Calculated properties

| crystal | space group | system | theory | defect formation energy E^f for a mid-gap Fermi level [eV] |
|---|---|---|---|---|
| Al₂CS | I-42d, no. 122 | Er incorporated on the Al sublattice (Er(Al)), in the growth regime where the defect forms most readily | r²SCAN with HSE06 band edges | 2.71 |